At the r2SCAN level, chalcopyrite MgSiAs2 [I-42d] shows a cell volume V (Z = 4) of 374.2 Å³ and a volume per atom of 23.39 Å³.
According to r²SCAN+rVV10, Ba4GeAs4 [#218] has a volume of the unit cell of 2405 Å³ and a number of formula units Z of 8.
At the RPBE level, MnBr2 [P-3m1] shows a cell volume V (Z = 1) of 106.6 Å³.
At the SevenNet-l3i5 (machine-learned potential) level, SrAl2ZrO6 [#155] shows a conventional cell volume (hexagonal axes) of 313.8 Å³, a number of formula units Z of 3 and a volume per atom of 10.46 Å³.
At the PET-OMat-S (machine-learned potential) level, vacancy-ordered double perovskite rubidium hexachloroplatinate(IV) shows a unit-cell volume (Z = 4) of 1071 Å³ and a volume per atom of 29.76 Å³.
At the r²SCAN+U level, CeBiO2Cl2 [#99] shows a unit cell volume (6 atoms) of 113.7 Å³.
At the r2SCAN level, Ta2RuCN2 [#6] shows a unit-cell volume of 68.81 Å³ and a number of formula units Z of 1.
According to PET-OMAD-S (machine-learned potential), ordered PbZnS0.5Se1.5 [#160] has a volume of the unit cell (hexagonal axes) of 663.5 Å³, a number of atoms in the cell of 24 and a volume per atom of 27.64 Å³.